Compound & Symmetry & System & Method & Remark & Result \\
\hline
GaPoBr & P21/c & Zn on Ga's site & r²SCAN+rVV10 with HSE06 band edges & further charges may be stable & no. of unpaired electrons for defect charge 0 1; no. of unpaired electrons for defect charge -1 0.00 \\
BaCu$_2$O$_4$ & Fmmm & - & r²SCAN+U & - & atomic volume 16 Å3/atom \\
Mg$_2$NF(001)/hexagonal MoTe$_2$(0001) heterojunction & - & - & r²SCAN+rVV10 with HSE06 band edges & - & VBO (film relative to the substrate) -0.267 eV; CBO (film relative to the substrate) 2.20 eV \\
Si3B2N6 & R-3c & - & r2SCAN & - & atomic volume 9 Å3/atom \\